Calculated properties

BaRuIrAs2 (space group I-4m2) | r²SCAN | ρ × λ parallel to the c axis: 35.53 10⁻¹⁶ Ω m²
Ni₃P(110)/SrMg(100) junction | r²SCAN+rVV10 | work per unit area to separate the interface into two free surfaces: 2.41 J/m2 | shortest nearest-neighbor distance across the interface: 2.37 angstrom | CPD: 1.47 eV